Simulation summary

| crystal | space group | functional | mixing enthalpy with respect to P-43m CdHg3Se4 and P-43m CdHg3S4 [meV/atom] |
|---|---|---|---|
| CdHg3Se2S2 | Cmm2 | r²SCAN | 5.327 |